Simulation summary

crystal & space group & method & ε′(633 nm) & imaginary part of the relative permittivity at 633 nm \\
\hline
PrRh2B2C & I4/mmm & DFT (r2SCAN) & 4.4 & 17 \\
NbRhRuSn & I-4m2 & DFT (r2SCAN) & 17 & 28 \\